First-principles data

r2SCAN meta-GGA gives tetragonal Ba-Cu-Ga-Sn compound BaCu2GaSn (space group P4/nmm) a 4p orbital population per Ga atom (occupied states) of 2.8, a centre of gravity of the occupied Ga 4p states with respect to the Fermi energy of -2.34 eV, a 5s orbital population per Sn atom (occupied states) of 1.6, a centre of gravity of the occupied Sn 5s states with respect to the Fermi energy of -7.16 eV, a 5p orbital population per Sn atom (occupied states) of 3.1 and a centre of gravity of the occupied Sn 5p states with respect to the Fermi energy of -2.73 eV. DFT (PBEsol) predicts that HoCoNiB2 (space group I-4m2) (remark: 4f moments left out) has a net spin moment of 0.00 Bohr magnetons per atom.